Simulation summary

Nb4TiTaSi4 in P4/m, under biaxial strain of +1% in the (001) plane
functional: SevenNet-0 (machine-learned potential)
lowest zone-center optical phonon frequency (negative if imaginary): 67.29 cm-1

L12 Pd3V, under biaxial strain of +0.8% in the (111) plane
functional: MEAM (force field)
remark: not the ground state
lowest zone-center optical phonon frequency (negative if imaginary): 139.1 cm-1

AsAt3 in R-3, pressure: 1.5 GPa
functional: r²SCAN+D3(BJ)
lowest zone-center optical phonon frequency (negative if imaginary): 36.55 cm-1

SrP6 in Pm-3m
functional: GGA-PBEsol
lowest zone-center optical phonon frequency (negative if imaginary): -166.2 cm-1